Computed values

Within r2SCAN, Tl$_{2}$Ir$_{2}$O$_{7}$ (thallium iridate) [Imma, #74] is found to have a formation energy of -0.90 eV/atom.